Computed values

| crystal | space group | case | method | result |
|---|---|---|---|---|
| Hf2TeS6 | C2/m | interstitial H | HSE06 | transition level ε(1-/1+) measured from the VBM 1.42 eV; transition level ε(1-/1+) measured down from the CBM 0.33 eV |
| 3R-MoSeS | R3m | S vacancy | r2SCAN+rVV10 with HSE06 band edges | acceptor ionization energy (1-/0) 0.87 eV; transition level ε(1-/0) measured down from the CBM 0.49 eV; transition level ε(2-/1-) measured from the VBM 1.31 eV; transition level ε(2-/1-) measured down from the CBM 0.06 eV |